Simulation summary

Within r²SCAN, monoclinic ruthenium dioxide (No. 12) is found to have a compression modulus of 181 GPa. Measurements on RuO2 (rutile, P42/mnm) find a bulk modulus of 270 GPa (isothermal).
monoclinic MnGe₁₃Si₁₇P (No. 6) was studied in r²SCAN, where its m_e* along b equals 0.49 m₀, its conduction-band effective mass along a equals 0.64 m₀ and its electron effective mass along [001] equals 1.2 m₀.
Scandium-site zirconium in monoclinic Sr₃ScP₃ (No. 14) was studied in r²SCAN+rVV10 with HSE06 band edges, where its ZPL energy for hole capture by the 0 charge state equals 1.65 eV, its Franck-Condon shift d_FC for capture of a hole by a center of charge 0 equals 0.24 eV, its average phonon energy for hole capture in charge state 0 equals 34 meV, its lower bound on the electron–phonon coupling strength (Huang–Rhys S) for hole capture at defect charge 0 equals 7.1, its classical barrier ΔE_b for non-radiative hole capture in the 0 charge state equals 2.05 eV and its luminescence band maximum for radiative capture of a hole by the defect with charge 0 equals 1.41 eV.
monoclinic CsIn₅Br₆ (No. 12) was studied in r²SCAN+rVV10, where its principal component of the electric field gradient at the cesium site equals -6.71 ×10²¹ V/m², its Cs quadrupolar asymmetry parameter η_Q equals 0.51, its absolute value of the nuclear quadrupole coupling constant of cesium equals 0.557 MHz and its Cs NQR frequency ν_NQR (highest line) equals 0.116 MHz.
Sc2RuPd (P4/mmm) was studied in r²SCAN, where its lowest zone-centre optic mode frequency (negative when imaginary) equals 129.8 cm⁻¹.
Within r²SCAN, tetragonal TiNbWPb (No. 139) is found to have a shear modulus G of 34 GPa and a modulus of elasticity in tension of 93 GPa.
The (1-10) surface of C12H24Br2FeN24O6 (P-1) (ending in O (out of NO2) over H (out of 3 H), H, H (out of 3 H), Br (out of BrO), O (out of BrO), 2 H (out of 3 H), 2 H (out of 3 H), H, NO (out of NO2) and C2N) was studied in r²SCAN+rVV10, where its change in distance of the outermost O atoms from the slab midplane on relaxation equals -0.68 Å.
Within r²SCAN+U, tetragonal Rb₂TlNi₂F₇ (No. 139) is found to have a m_n* parallel to the (001) plane of 1.9 m₀.
Ca5Au2Ga2 (Cmce) was studied in r²SCAN, where its Au 5d orbital occupancy per atom equals 9.9, its occupied Au 5d band center relative to the Fermi level equals -4.75 eV, its Ga 4s orbital occupancy per atom equals 1.5, its occupied Ga 4s band center relative to the Fermi level equals -5.90 eV, its Ga 4p orbital occupancy per atom equals 3.1 and its occupied Ga 4p band center relative to the Fermi level equals -1.37 eV.
A neutral vacancy on the bismuth sublattice in cubic Ti₃Bi (No. 223) (32-site supercell) was studied in r²SCAN, where its DOS within ~0.4 eV of E_F equals 1.509 states/eV per atom.
tetragonal AgAlSiTe₄ (No. 82) was studied in HSE06 with spin–orbit coupling, where its Seebeck coefficient S_a of the undoped material at 900 K equals -33 μV/K and its intrinsic c-axis thermopower at 900 K equals -334 μV/K.
Within r²SCAN+rVV10, FeSn3Te (Pm-3m) is found to have a net spin moment of 0.0 μB/atom.
Within HSE06 with spin–orbit coupling, n-type carriers in orthorhombic Ag₃VS₄ (No. 31) is found to have a peak τ-scaled power factor σS²/τ at room temperature of 18 ×10¹⁰ W/(m K² s), a peak τ-scaled power factor σS²/τ at 600 K of 24 ×10¹⁰ W/(m K² s) and a peak τ-scaled power factor σS²/τ at 900 K of 25 ×10¹⁰ W/(m K² s).
Ba2Au4ZnGa3 (P-4m2) was studied in r²SCAN, where its average QTAIM charge of Ba equals 1.32 e, its average QTAIM charge of Au equals -0.98 e, its average QTAIM charge of Zn equals 0.30 e and its average QTAIM charge of Ga equals 0.33 e.
AgMnV2O7 (C2) was studied in r²SCAN+U (remark: without LO-TO splitting), where its maximum zone-center phonon frequency (no LO-TO splitting) equals 896 cm⁻¹.
monoclinic FeBAs₂O₆ (No. 15) was studied in r²SCAN+U+rVV10, where its Fe-projected mean phonon frequency equals 235 cm⁻¹, its B-projected mean phonon frequency equals 808 cm⁻¹, its As-projected mean phonon frequency equals 229 cm⁻¹ and its O-projected mean phonon frequency equals 476 cm⁻¹.